DFT results

Within r²SCAN, tetragonal NiVKAs2 [I-4m2] is found to have an ab-plane effective electron mass of 1.3 m₀ and an electron effective mass along [001] of 2.4 m₀.
monoclinic TiMnCsBr6 [C2] was studied in HSE, where its maximum absolute local magnetic moment on Mn (atomic-sphere integration) equals 4.55 μB and its maximum absolute local magnetic moment on Ti (atomic-sphere integration) equals 0.88 μB.
Within r2SCAN+rVV10, orthorhombic ZrCuCsTe3 [Cmcm] is found to have a calculated energy band gap of 0.00 eV.
monoclinic AuCsTe3 [C2/c] was studied in r2SCAN+rVV10 shifted to the HSE06 gap, where its calculated onset energy in excess of the band gap E_g equals 0.23 eV, its direct absorption onset at α = 10 μm⁻¹ equals 1.53 eV, its direct absorption coefficient at 589 nm equals 34 per μm and its ideal solar cell efficiency for a 0.5 μm thick absorber with direct absorption only equals 26.2 %.